DFT (r2SCAN) gives Li2Sb2SeS3 (Pm, monoclinic) a volume of the unit cell (8 atoms) of 182.4 Å³ and a volume per atom of 22.80 Å³.
SevenNet-l3i5 (machine-learned potential) predicts that CaAsF (Cmcm) (remark: doubtful: it relaxed to a cell whose proportions differ from the given one's by over 8%) has a volume of the unit cell of 217.5 Å³ and a number of atoms in the cell of 12.
hybrid DFT (HSE06) gives YScAl2 (P4/mmm, tetragonal) a volume of the unit cell (Z = 1) of 84.99 Å³.
DFT (r2SCAN) predicts that Zr4Hg4C3 (P-3m1, trigonal) has a volume of the unit cell (Z = 1) of 193.9 Å³.
r²SCAN+rVV10 predicts that Pb2Si2PoO8 (C2/m, monoclinic) has a volume of the unit cell of 346.1 Å³ and a number of formula units Z of 2.
r²SCAN+rVV10 predicts that Nd7B8C8TeSeS3 (Aea2, orthorhombic) has a volume of the unit cell of 1686 Å³ and a number of formula units Z of 4.
DFT (r2SCAN) predicts that Mg4CdZnSbAs3 (P3m1) has a volume of the unit cell of 218.9 Å³ and a number of formula units Z of 1.
MS-PBEl predicts that zircon lutetium orthovanadate has a volume of the unit cell (Z = 4) of 314.4 Å³.
SOGGA gives Ga3Sb3Te4Se2 (P-1, triclinic) a volume of the unit cell (Z = 1) of 313.4 Å³ and a volume per atom of 26.12 Å³.
DFT-PBEsol gives MgCd2HgS4 (I-42m, tetragonal) a volume of the unit cell of 389.6 Å³ and a number of formula units Z of 2.
DFT (r2SCAN) gives monoclinic BaBiO3 (C2/m) a volume of the unit cell (20 atoms) of 331.4 Å³.
optB88-vdW predicts that PtRhCu2 (R3m, rhombohedral) has a volume of the unit cell (hexagonal axes) of 163.6 Å³, a number of atoms in the cell of 12 and a volume per atom of 13.64 Å³.
DFT (r2SCAN) gives CaZn2In (Fm-3m, cubic) a volume of the unit cell of 323.7 Å³ and a number of atoms in the cell of 16.
DFT (r2SCAN) predicts that Ba2PtNiO6 (Fm-3m) has a volume of the unit cell of 521.0 Å³ and a number of formula units Z of 4.
GFN1-xTB (tight binding) gives In7P2As3Sb2 (R3m, rhombohedral) a volume of the unit cell (hexagonal axes) of 1229 Å³ and a number of formula units Z of 3.
B3LYP gives rhombohedral Sb2Te3 (R-3m) (remark: it relaxed far from the starting structure) a volume of the unit cell (hexagonal axes, 15 atoms) of 728.2 Å³.
DFT (r2SCAN) gives AgSbF6 (silver hexafluoroantimonate) (Fm-3m, cubic) a volume of the unit cell of 638.2 Å³ and a number of atoms in the cell of 32.
PET-OMat-S (machine-learned potential) predicts that Co4Sn (R-3m, rhombohedral) has a volume of the unit cell (hexagonal axes, 15 atoms) of 201.6 Å³.
LAK gives Ru2Si3 (ruthenium sesquisilicide) (Pbcn, orthorhombic) a volume of the unit cell of 556.4 Å³, a number of formula units Z of 8 and a volume per atom of 13.91 Å³.
DFT-PBEsol gives body-centered cubic tungsten a volume of the unit cell (2 atoms) of 31.45 Å³.
PBEsol+SOC gives ThOsH6 (R-3m, rhombohedral) a volume of the unit cell (hexagonal axes, 24 atoms) of 199.5 Å³ and a volume per atom of 8.313 Å³.
MACE-MPA-0 (machine-learned potential) gives Zn2In3 (P-3m1) (remark: doubtful: it relaxed to a cell whose proportions differ from the given one's by over 8%) a volume of the unit cell of 119.1 Å³ and a number of formula units Z of 1.
DFT-PBEsol gives Pr2Pt2In (P4/mbm) a volume of the unit cell (Z = 2) of 234.7 Å³ and a volume per atom of 23.47 Å³.
PET-OMat-S (machine-learned potential) gives Na3V6N11 (P4bm, tetragonal) a volume of the unit cell of 573.9 Å³, a number of formula units Z of 2 and a volume per atom of 14.35 Å³.